Calculated properties

At the DD-RSH-CAM level, M'-LuO$_4$Ta shows a calculated lowest direct bandgap of 7.439 eV.
According to HSE06+D3(BJ), Pt$_2$S$_2$SeTe$_5$Zr$_2$ in Cm has an electronic DOS in a window of about ±0.4 eV centered on the Fermi energy of 0.181 states/eV per atom.
According to PBEsol, Pd$_2$Si in I4/mmm ([100], [001] shear strain component = +3.38%) has a calculated E$_g$ of 0.00 eV. Experimentally, unstrained Pd2Si (P-62m) has a band gap of 0 eV (a metal, no gap).
At the r²SCAN level, Ga2TaSbO8 in Imm2 shows a heat of formation of -2.21 eV atom⁻¹.
According to r²SCAN, intermetallic Ca$_6$RuGa$_2$ in P-62m has a plasma frequency of 2.44 eV, a √⟨v_F²⟩ of 3.29 ×10⁵ m/s, a resistivity–mean free path product (ρλ) of 33.8 ×10⁻¹⁶ Ω m², a minimum plasma frequency of 1.38 eV, a maximum plasma frequency of 3.76 eV and a figure of merit ρλ along the optimal transport axis of 18.0 ×10⁻¹⁶ Ω m².
At the r²SCAN level, YScO$_3$ (yttrium scandium oxide) in Pnma shows a specific heat c at room temperature of 0.547 kJ/(kg K).
At the r2SCAN with HSE06 band edges level, Sm on Cu's site in Cu2GaBS4 in I-4 (site 2c at 0 0.5 0.25, in the growth that favours it most) (remark: further charges may be stable) shows an energy of formation for net charge -4 with the electron chemical potential at the VBM of 15.60 eV.
According to HSE06, the (010) surface of NbRu4CuAl4 in Amm2 (8.4 Å film) (remark: doubtful: it includes the strain energy of another functional's geometry) has a surface energy σ of 2.33 J/m2.
According to AMSET, without screening, in r2SCAN with spin-orbit coupling, orthorhombic O$_4$SnW (temperature: 900, carriers: electrons, doping: 19) has a μ$_e$ (AMSET, 900 K) of 1 cm² V⁻¹ s⁻¹, a S (AMSET, n$_e$ = 10¹⁹ cm⁻³, T = 900 K) of -513 μV/K and an AMSET power factor at 900 K and optimal electron doping of 3.0 μW/(cm K²).
According to r2SCAN+rVV10, EuGeKSe$_4$ in P2$_1$/m has a magnetization M of 0.00 μ_B/atom.
According to r2SCAN+U shifted to the HSE06 gap, Sr$_2$VMoO$_6$ (strontium vanadium molybdenum oxide) in Cmme has a refractive index n (λ → ∞) of 3.11, an optical dielectric constant of 9.68, a Δn(λ → ∞) of 1.080, a birefringence at a wavelength of 589 nm of 2.151, an optical absorption edge at 1 μm⁻¹ (direct transitions only) of 0.99 eV and a calculated absorption onset relative to the band gap of 0.29 eV.
At the revPBE+D3 level, K2ReH9 in P-62m shows an a-axis length of 9.414 Å and a unit-cell edge length c of 5.453 Å. Experimentally, it has a = 9.61, c = 5.51 Å (single crystal, X-ray diffraction).
According to r2SCAN+rVV10, MoReS$_3$Te in P3m1 has a heat of formation of -0.56 eV atom⁻¹.
At the r2SCAN + SOC level, intermetallic CoCu$_7$ in Fm-3m shows an orbital magnetic moment of cobalt with spins along c of 0.071 Bohr magnetons and an orbital magnetic moment of cobalt with spins along the a axis of 0.071 Bohr magnetons.
At the r2SCAN+U+rVV10 level, Rb2LiVI6 in C2/m shows an electric field gradient V$_{zz}$ at Rb of -1.29 ×10²¹ V/m², an electric field gradient asymmetry η at the rubidium nucleus of 0.54, an abs(C$_Q$) for Rb of 4.16 MHz, a highest nuclear quadrupole resonance frequency of rubidium of 2.18 MHz, an electric field gradient V$_{zz}$ at Li of -0.036 ×10²¹ V/m² and an electric field gradient asymmetry η at the lithium nucleus of 0.01.
At the RPBE level, wurtzite-stannite Cu$_2$S$_4$SiZn shows a calculated E$_g$^dir of 1.18 eV. Experiment gives Cu2S4SiZn (Pmn21) a smallest direct gap of 3.39 eV (wurtz-stannite, single crystal, E perpendicular to c, extrapolated to 0 K, piezoreflectance).
According to r²SCAN, Cd2SeS in P3m1 (2 + 2 superlattice) has a density ρ of 5.146 g/cm^3, a mean nearest-neighbor separation of 2.583 Å, an a-axis length of 4.251 Å, a unit-cell edge length c of 13.85 Å, an average nearest-neighbor distance around S (CN = 4) of 2.566 Å and an average nearest-neighbor distance around Se (CN = 4) of 2.638 Å.
At the HSE06 level, Ag$_2$Se$_4$SiZn in Pc shows a calculated E$_g$^dir of 2.12 eV.
At the r²SCAN level, intermetallic Ba$_2$CuAl in Amm2 shows a density of states at the Fermi level of 0.69 per eV per atom.
According to r²SCAN, Sr$_4$TiOsO$_8$ (strontium titanium osmium oxide) in Cmmm has a calculated E$_g$ of 0.00 eV.
At the r²SCAN level, La$_2$Rh$_4$SnAs$_3$ (lanthanum rhodium tin arsenide) in P-4m2 shows a calculated E$_g$ of 0.00 eV.
According to HSE06 + SOC, electrons in the conduction band of K$_2$Sn$_2$S$_5$ (potassium tin sulfide) in C2/c has a Seebeck coefficient at 900 K and a carrier concentration of 1e+18 cm⁻³ of -654 μV/K, a Seebeck coefficient at 900 K and a carrier concentration of 1e+19 cm⁻³ of -457 μV/K, a Seebeck coefficient at 900 K and a carrier concentration of 1e+20 cm⁻³ of -266 μV/K and a Seebeck coefficient at 900 K and a carrier concentration of 1e+21 cm⁻³ of -93 μV/K.
According to r2SCAN + SOC, intermetallic Zr$_2$CrPt in P4/mmm has a MAE of 0.10 meV per magnetic atom and a spin magnetization of 0.11 T.
According to r²SCAN, CN$_4$Zr$_5$ in I4/m has a heat of formation of -1.78 eV atom⁻¹.